Formula	Space group	Method	Remark	Total magnetic moment per formula unit [μB]
TiTa<sub>2</sub>AlC<sub>2</sub>	P6<sub>3</sub>/mmc, no. 194	r2SCAN	-	0.00
FeCoPdNi	Pmmm	LDA (VWN)	another spin order may be lower	5.46
LiSnSi<sub>3</sub>P<sub>4</sub>	C2/m, no. 12	r²SCAN+rVV10	-	0.00
PdNi2Al	P4/mmm	BLYP	another spin order may be lower	0.64
Sr<sub>3</sub>CaS<sub>4</sub>	Cmmm, no. 65	HSE06	-	0.00
La<sub>2</sub>ZnO<sub>2</sub>Te<sub>2</sub>	P4<sub>2</sub>/nmc, no. 137	r²SCANh	-	0.00
MnAl	Pm-3m, no. 221	PBE	another spin order may be lower	1.97
Pd<sub>5</sub>AgP	P4/mmm, no. 123	r2SCAN	-	0.00
PaCCl	P213	r²SCAN+rVV10	-	0.00
LiMoF4	Pbcn	r²SCAN+U	-	0.00
O3-type NaTiS<sub>2</sub>	-	r2SCAN	-	0.00
NaIO<sub>3</sub>	Pnma, no. 62	r²SCAN+rVV10	-	0.00
Gd2CuO4	I4/mmm	PBEsol	other calculations of this phase find no net moment	13.99
MnTiO<sub>4</sub>	Pmc2<sub>1</sub>, no. 26	r²SCAN+U	-	3.0
ScMnRh2	P4/mmm	revTPSS	-	4.37
TlSbO<sub>2</sub>	C2/c, no. 15	r2SCAN	-	0.00
Pd<sub>9</sub>In<sub>7</sub>Se<sub>4</sub>	R-3m, no. 166	r²SCAN+rVV10	-	0.00
SrZnSi	P6<sub>3</sub>/mmc, no. 194	r2SCAN	-	0.00
Yb<sub>2</sub>CdS<sub>4</sub>	Fd-3m, no. 227	rev-vdW-DF2	in its own antiferromagnetic order	0.00
NaMn<sub>2</sub>AsTe	P3m1, no. 156	r²SCAN+rVV10	-	0.00
LaCoIn<sub>3</sub>Ga	Cmcm, no. 63	PBE	-	0.00
Fe6AlSi	P-6m2	MS2	another spin order may be lower	12.75
HfZr<sub>2</sub>C<sub>3</sub>	P-3m1, no. 164	r2SCAN	-	0.00
Fe<sub>7</sub>NiN<sub>2</sub>	Amm2, no. 38	r2SCAN	-	19.84
Li<sub>4</sub>Mn<sub>7</sub>O<sub>16</sub>	R-3m, no. 166	r²SCAN+U	the magnetic order is undecided	3.00
CuGaSi<sub>2</sub>As<sub>4</sub>	I-42m, no. 121	HSE06	-	0.00
Ti<sub>2</sub>ZnSi<sub>4</sub>	Cmcm, no. 63	r2SCAN	-	0.00
TaIrGa	P6<sub>3</sub>/mmc, no. 194	PBE	-	0.00
BaHg	Pm-3m, no. 221	r2SCAN	-	0.00
Li3CaVN3	C2/m	r²SCAN+rVV10	-	0.00
IrNi<sub>5</sub>PtAg	I2<sub>1</sub>2<sub>1</sub>2<sub>1</sub>, no. 24	r2SCAN	doubtful; another spin order may be lower	4.95
V<sub>4</sub>Co<sub>3</sub>Pd<sub>3</sub>	Pm, no. 6	HISS	another spin order may be lower	12.05